DFT results

Calculations on Co3P6O20 (space group C2221, no. 20) with r²SCAN+U yield an energy separation between the spin-up and spin-down valence band maxima of 0.09 eV and an E_CBM(opposite spin) − E_CBM of 0.98 eV. With r²SCAN+U, we obtain for the potassium plutonium tin chloride KPuSnCl6 (space group P42nm, no. 102) an energy separation between the spin-up and spin-down valence band maxima of 0.60 eV and an E_CBM(opposite spin) − E_CBM of 1.52 eV. With DFT (r2SCAN), we obtain for the barium zinc iridium oxide Ba3ZnIrO6 (space group C2/c, no. 15) an energy separation between the spin-up and spin-down valence band maxima of 0.18 eV and an E_CBM(opposite spin) − E_CBM of 2.15 eV. Calculations on SrTcF6 (space group R-3m) with DFT (r2SCAN) yield an energy separation between the spin-up and spin-down valence band maxima of 2.20 eV and an E_CBM(opposite spin) − E_CBM of 1.43 eV. Calculations on the rubidium silver hafnium fluoride RbAg2HfF8 (space group C2/m, no. 12) with DFT (r2SCAN) yield an energy separation between the spin-up and spin-down valence band maxima of 0.37 eV and an E_CBM(opposite spin) − E_CBM of 3.21 eV. With DFT (r2SCAN), we obtain for EuScB2O6 (space group R-3, no. 148) an energy separation between the spin-up and spin-down valence band maxima of 0.47 eV and an E_CBM(opposite spin) − E_CBM of 3.89 eV. With r²SCAN+U+rVV10, we obtain for C12H18MnO14S2 (space group P-1, no. 2) an energy separation between the spin-up and spin-down valence band maxima of 1.02 eV and an E_CBM(opposite spin) − E_CBM of 0.00 eV. Calculations on RbKEu2Bi2 intermetallic (space group P4mm, no. 99) with r²SCAN+rVV10 yield an energy separation between the spin-up and spin-down valence band maxima of 0.91 eV and an E_CBM(opposite spin) − E_CBM of 0.06 eV. With r²SCAN+U, we obtain for CoPtNpO6 (space group P-31c) an energy separation between the spin-up and spin-down valence band maxima of 0.32 eV and an E_CBM(opposite spin) − E_CBM of 0.10 eV. Calculations on the barium gadolinium chloride BaGdCl5 (space group C2/c, no. 15) with r²SCAN+rVV10 yield an energy separation between the spin-up and spin-down valence band maxima of 0.06 eV and an E_CBM(opposite spin) − E_CBM of 0.87 eV. With DFT (r2SCAN), we obtain for the rubidium ruthenium fluoride Rb6RuF12 (space group R-3, no. 148) an energy separation between the spin-up and spin-down valence band maxima of 0.44 eV and an E_CBM(opposite spin) − E_CBM of 3.19 eV. Calculations on the lithium cerium yttrium telluride Li3CeY2Te6 (space group C2/m, no. 12) with r²SCAN+rVV10 yield an energy separation between the spin-up and spin-down valence band maxima of 0.56 eV and an E_CBM(opposite spin) − E_CBM of 0.06 eV.